Computed values

ScCrS$_3$ (No. 148)
functional: r2SCAN meta-GGA
mean phonon frequency (Sc): 210 cm-1
mean phonon frequency (Cr): 225 cm-1
mean phonon frequency (S): 250 cm-1

α-BeO
functional: r2SCAN meta-GGA
mean phonon frequency (Be): 692 cm-1
mean phonon frequency (O): 569 cm-1

BaTe$_2$O$_6$ (No. 63)
functional: r2SCAN meta-GGA
mean phonon frequency (Ba): 71 cm-1
mean phonon frequency (Te): 219 cm-1
mean phonon frequency (O): 427 cm-1

Ba3Lu4O9 (R32)
functional: r2SCAN meta-GGA
mean phonon frequency (Ba): 93 cm-1
mean phonon frequency (Lu): 146 cm-1
mean phonon frequency (O): 356 cm-1

CuSnF$_6$ (No. 2)
functional: r2SCAN meta-GGA
mean phonon frequency (Cu): 212 cm-1
mean phonon frequency (Sn): 217 cm-1
mean phonon frequency (F): 302 cm-1

Sc$_4$OsCl$_4$ (No. 15)
functional: r2SCAN meta-GGA
mean phonon frequency (Sc): 212 cm-1
mean phonon frequency (Os): 140 cm-1
mean phonon frequency (Cl): 169 cm-1

Ga$_2$TeSe$_2$ (No. 9)
functional: r²SCAN+rVV10
mean phonon frequency (Ga): 170 cm-1
mean phonon frequency (Te): 114 cm-1
mean phonon frequency (Se): 142 cm-1

AgIn$_3$Sb$_2$Te$_2$ (No. 115)
functional: r²SCAN+rVV10
mean phonon frequency: 110 cm-1
Debye temperature of the mean phonon frequency: 211 K
widest phonon gap: 0 cm-1
zero point energy: 20.4 meV/atom
isochoric specific heat at 298 K: 0.204 J/(g K)

Eu$_2$H$_3$Cl (No. 164)
functional: r2SCAN meta-GGA
mean phonon frequency (Eu): 89 cm-1
mean phonon frequency (H): 856 cm-1
mean phonon frequency (Cl): 146 cm-1

Fe$_2$Sc$_2$O$_7$ (No. 227)
functional: r²SCAN+U
mean phonon frequency (Fe): 289 cm-1
mean phonon frequency (Sc): 195 cm-1
mean phonon frequency (O): 389 cm-1

Ca$_2$ZrO$_4$ (No. 55)
functional: r2SCAN meta-GGA
mean phonon frequency (Ca): 236 cm-1
mean phonon frequency (Zr): 219 cm-1
mean phonon frequency (O): 402 cm-1

NaSbF$_4$ (No. 14)
functional: r²SCAN+rVV10
mean phonon frequency (Na): 189 cm-1
mean phonon frequency (Sb): 159 cm-1
mean phonon frequency (F): 273 cm-1